{"compound": "tetragonal NaBa2CuO3", "space_group": "No. 123", "method": "DFT (PBE)", "proportion of oxygen p states at the valence band edge [%]": 53, "fraction of copper d states at the valence band edge [%]": 43}
{"compound": "RbNaNiO3", "space_group": "C2/c", "method": "DFT (r2SCAN)", "proportion of oxygen p states at the valence band edge [%]": 69}